formula & symmetry & case & method & result \\
\hline
Pb in the Ru matrix (T = 400 K) & - & - & DFT (r2SCAN) & segregation free energy at grain boundaries (ΔF$_{seg}$) -1.007 eV; most negative segregation energy -1.363 eV; volume change per solute atom 8.370 Å3 \\
ordered In$_{0.375}$Ga$_{0.625}$Se$_{0.625}$S$_{0.375}$ & P3m1 & +0.75% biaxial strain in the (0001) plane & r²SCAN+D3(BJ) & calculated direct gap E$_{g}$,dir 1.091 eV \\